[r2SCAN] MoTi2N3 (space group I4/mmm): resistivity times mean free path, ρλ (in the basal plane) = 5.106 10⁻¹⁶ Ω m², resistivity times mean free path, ρλ (along c) = 12.16 10⁻¹⁶ Ω m², Poisson's ratio (Hill average) = 0.304, longitudinal speed of sound in a polycrystal = 8.667 km/s, transverse speed of sound in a polycrystal = 4.598 km/s, elastic Debye temperature = 717.7 K
[RPBE] hcp Mg (space group P63/mmc), at 4 GPa: resistivity times mean free path, ρλ (in the basal plane) = 10.46 10⁻¹⁶ Ω m², resistivity times mean free path, ρλ (along c) = 9.223 10⁻¹⁶ Ω m²
[PBEsol] CsCl-type YZn, -2% biaxial strain in the (001) plane: resistivity times mean free path, ρλ (in the basal plane) = 12.85 10⁻¹⁶ Ω m², resistivity times mean free path, ρλ (along c) = 8.549 10⁻¹⁶ Ω m², energy relative to the unstrained cell = 5.406 meV/atom, mean in-plane stress, positive in tension = -1.885 GPa
[PBEsol] ZrVC2 (space group R-3m): resistivity times mean free path, ρλ (in the basal plane) = 13.31 10⁻¹⁶ Ω m², resistivity times mean free path, ρλ (along c) = 8.704 10⁻¹⁶ Ω m²
[optB88-vdW] gamma TiAl, +3% biaxial strain in the (001) plane: resistivity times mean free path, ρλ (in the basal plane) = 8.296 10⁻¹⁶ Ω m², resistivity times mean free path, ρλ (along c) = 11.60 10⁻¹⁶ Ω m², mean in-plane stress, positive in tension = 4.278 GPa
[PBEsol] TaGeSi (space group I4mm): resistivity times mean free path, ρλ (in the basal plane) = 11.98 10⁻¹⁶ Ω m², resistivity times mean free path, ρλ (along c) = 16.01 10⁻¹⁶ Ω m²
[r2SCAN] WRu2 (space group I4/mmm): resistivity times mean free path, ρλ (in the basal plane) = 4.541 10⁻¹⁶ Ω m², resistivity times mean free path, ρλ (along c) = 6.445 10⁻¹⁶ Ω m²
[PBE] CdI2-type PdTe2: resistivity times mean free path, ρλ (in the basal plane) = 13.03 10⁻¹⁶ Ω m², resistivity times mean free path, ρλ (along c) = 15.16 10⁻¹⁶ Ω m²